According to HSE06, Be5Te4S (I-4, tetragonal) has a calculated least direct gap of 3.15 eV. At the PET-OMAD-S (machine-learned potential) level, Mo4Ru3Al (P4/mmm) shows a bulk modulus of 243 GPa. At the r²SCAN level, SrInAl intermetallic (Ima2, orthorhombic) shows a states at the Fermi level of 0.22 per eV per atom. According to HSE06+D3, TeSe2 (P-3m1, trigonal) has a calculated band gap of 0.06 eV. According to r²SCAN+rVV10, Cs2HfI5Cl (I4mm, tetragonal) has a distance to the next valence band of 0.00 eV. According to PBEsol, hafnium nickel silicide (HfNiSi3) (P2/m, monoclinic) (+0.8% (100) biaxial strain) has a density of states within about 0.2 eV of the Fermi level of 0.193 states/eV per atom, an energy relative to the unstrained cell of 1.900 meV/atom and a mean in-plane stress, positive in tension of 2.643 GPa. At the r²SCAN+rVV10 level, Ge2SSeTe2 (P3m1, trigonal) shows a formation energy of -0.03 eV per atom. At the HSE06 level, holes trapped by the film itself in a-La40O60 (at.%) (mean across sites) (remark: this method failed its lab check; a learned potential made the glass) shows a transition level above valence band (+2/+1) of 1.73 eV, a transition level below conduction band (+2/+1) of 3.03 eV, a transition level above valence band (+1/0) of 0.87 eV, a transition level below conduction band (+1/0) of 3.89 eV, a transition level above valence band (+2/0) of 1.30 eV and a transition level below conduction band (+2/0) of 3.46 eV. At the r²SCAN level, cesium potassium magnesium fluoride (Cs2KMg2F7) (I4/mmm, tetragonal) shows an electron mass (in the ab plane) of 0.64 m_e and an electron mass (along c) of 26 m_e. According to r²SCAN, tungsten nickel phosphide (WNiP) (P-62m, hexagonal) has a field gradient Vzz (W) of -17.5 ×10²¹ V/m², a field gradient's asymmetry (W) of 0.95, a field gradient Vzz (Ni) of 0.44 ×10²¹ V/m², a field gradient's asymmetry (Ni) of 0.69, a quadrupole coupling size (Ni) of 1.73 MHz and a highest NQR line (Ni) of 0.930 MHz. According to r²SCAN+rVV10, calcium lanthanum yttrium telluride (Ca2LaYTe4) (P2/m, monoclinic) has a colour CIELAB (L*) of 44, a colour CIELAB (a*) of 3, a colour CIELAB (b*) of -14 and a colour CIELAB (C*) of 15. According to r²SCAN+rVV10 with HSE06 band edges, silver(001) on a silicon nitride (0001) (α-silicon nitride type) substrate has an electron barrier of 4.00 eV. At the r²SCAN+rVV10 level, RbPbIrBr6 (P-31c) shows a field gradient Vzz (Br) of 36.6 ×10²¹ V/m², a field gradient's asymmetry (Br) of 0.52, a quadrupole coupling size (Br) of 273 MHz and a highest NQR line (Br) of 143 MHz. At the r²SCAN with HSE06 band edges level, P on As's site in ZnAs2 (P43212) (site 8b at 0.0 0.98 0.87, in the growth that favours it most) shows a formation energy with Fermi level at valence band top (charge 0) of 0.10 eV. At the r²SCAN level, Pt6Cu5Sn intermetallic (Immm, orthorhombic) shows an electrons per atom (filled shells, Sn 5p) of 2.7 and a band centre from the Fermi level (filled shells, Sn 5p) of -5.02 eV. At the r²SCAN level, Mg3Rh2P2 (Pbcm) shows a field gradient Vzz (Rh) of 8.32 ×10²¹ V/m² and a field gradient's asymmetry (Rh) of 0.80.